Calculated properties

[the Bethe-Salpeter equation for an X-ray absorption spectrum (on r2SCAN's bands)] K4PdP2O8 (space group P-1) (remark: at one of O's 4 sites): O K-edge XANES first-peak cross section (BSE) = 1.14 Mb